Computed values

Calculations on Li on Cd's site in MgCdZn2Te4 [I-42m] with r2SCAN+rVV10 with HSE06 band edges (remark: further charges may be stable) yield a transition level above valence band (0/-1) of 0.14 eV and a transition level below conduction band (0/-1) of 2.10 eV. Calculations on a rhodium-on-yttrium antisite defect (Rh_Y) in La2YRhO6 [No. 14] with DD-RSH-CAM yield a transition level above valence band (0/-1) of 2.64 eV, a transition level below conduction band (0/-1) of 2.30 eV, a transition level above valence band (-1/-2) of 3.07 eV and a transition level below conduction band (-1/-2) of 1.88 eV. With r2SCAN+rVV10 with HSE06 band edges, we obtain for a vacancy on the arsenic sublattice (V_As) in K2GeAs2 [No. 72] a transition level above valence band (+1/0) of 0.50 eV, a transition level below conduction band (+1/0) of 1.07 eV, a transition level above valence band (0/-1) of 0.86 eV and a transition level below conduction band (0/-1) of 0.72 eV. With HSE06 hybrid DFT, we obtain for O on F's site in Rb2NaAl6F21 [C2] (site 4c at 0.03 0.65 0.29) (remark: By its imaginary polar vibration the perfect crystal would distort at 0 K, and these numbers are for the undistorted form) a transition level above valence band (+1/0) of 1.55 eV, a transition level below conduction band (+1/0) of 8.02 eV, a transition level above valence band (0/-1) of 4.31 eV and a transition level below conduction band (0/-1) of 5.26 eV. With HSE06 hybrid DFT, we obtain for a germanium-on-calcium antisite defect (Ge_Ca) in triclinic CaGe2O5 (remark: further charges may be stable) a transition level above valence band (+2/0) of 1.94 eV and a transition level below conduction band (+2/0) of 2.68 eV. Calculations on W on Ga's site in amorphous InGaZnO4 (mean over sites) with r2SCAN meta-GGA (remark: the same calculation in HSE06 failed its lab check; a learned potential made the glass; only 3 of 6 sites gave a value) yield a transition level above valence band (+2/+1) of 1.65 eV. With DD-RSH-CAM, we obtain for F on Se's site in Ge2SeS [P21/m] a transition level above valence band (+1/-1) of 1.03 eV and a transition level below conduction band (+1/-1) of 0.47 eV. With r2SCAN with HSE06 band edges, we obtain for tin replacing carbon (Sn_C) in 3C-SiC a transition level above valence band (+3/+2) of 0.32 eV, a transition level below conduction band (+3/+2) of 1.91 eV, a transition level above valence band (+2/+1) of 0.68 eV, a transition level below conduction band (+2/+1) of 1.55 eV, a transition level above valence band (+1/0) of 1.12 eV and a transition level below conduction band (+1/0) of 1.11 eV. Calculations on sodium replacing calcium (Na_Ca) in LiCa7Ge3H3 [No. 62] (8d site (0.09, 0.11, 0.94)) with r2SCAN with HSE06 band edges yield a transition level above valence band (0/-1) of 0.15 eV and a transition level below conduction band (0/-1) of 1.09 eV. Calculations on a copper-on-mercury antisite defect (Cu_Hg) in wurtz-stannite Cu2HgSiS4 with r2SCAN with HSE06 band edges yield a transition level above valence band (0/-1) of 0.07 eV and a transition level below conduction band (0/-1) of 1.57 eV. Calculations on interstitial hydrogen (H_i) in Ba5SrO6 [No. 12] with HSE06 hybrid DFT yield a transition level above valence band (+1/-1) of 2.82 eV and a transition level below conduction band (+1/-1) of 0.66 eV. With HSE06 hybrid DFT, we obtain for Se vacancy in Cd4Te3Se [P-43m] (remark: further charges may be stable) a transition level above valence band (+2/0) of 1.11 eV and a transition level below conduction band (+2/0) of 0.33 eV. With HSE06 hybrid DFT, we obtain for a copper-on-barium antisite defect (Cu_Ba) in BaCu2GeS4 [No. 152] a transition level above valence band (-1/-3) of 2.31 eV and a transition level below conduction band (-1/-3) of 0.08 eV. With HSE06 hybrid DFT, we obtain for F vacancy in rutile MgF2 [P42/mnm] a transition level above valence band (+1/0) of 7.05 eV, a transition level below conduction band (+1/0) of 2.42 eV, a transition level above valence band (0/-1) of 8.19 eV and a transition level below conduction band (0/-1) of 1.28 eV. Calculations on interstitial H in ternary skutterudite Ge3Ir2S3 [R-3] with r2SCAN with HSE06 band edges yield a transition level above valence band (+1/-1) of 0.24 eV and a transition level below conduction band (+1/-1) of 1.35 eV. With DD-RSH-CAM, we obtain for a vacancy on the oxygen sublattice (V_O) in beta-BaHf(PO4)2 (remark: further charges may be stable; The perfect crystal gains by a distortion that a defect or a carrier set off in another calculation, so it is probably unstable at 0 K, and these numbers are for the undistorted form; From another starting structure this defect rearranged the whole cell, so a lower form exists, its energies are upper limits, and its levels may be wrong) a transition level above valence band (+2/+1) of 3.81 eV, a transition level below conduction band (+2/+1) of 4.96 eV, a transition level above valence band (+1/0) of 4.49 eV and a transition level below conduction band (+1/0) of 4.28 eV.